crystal; space group; functional; result
Ho6Zn23; Fm-3m; r2SCAN meta-GGA; "constant-volume heat capacity (Cv, 50 K) 276 J/(mol K); constant-volume heat capacity (Cv, 100 K) 536 J/(mol K); constant-volume heat capacity (Cv, 200 K) 667 J/(mol K); constant-volume heat capacity (Cv, 298 K) 696 J/(mol K); constant-volume heat capacity (Cv, 600 K) 716 J/(mol K); constant-volume heat capacity (Cv, 1000 K) 722 J/(mol K)"
Ba₄O₁₂SrTa₃; Im3̄m, #229; r2SCAN meta-GGA; "E_hull 78 meV/atom; energy of cohesion 6.57 eV per atom; electronic DOS g(E_F) 0.29 per eV per atom; bare Sommerfeld coefficient 13.6 mJ/(mol K²); calculated density 7.63 g/cc; formation energy with SOC -3.175 eV per atom"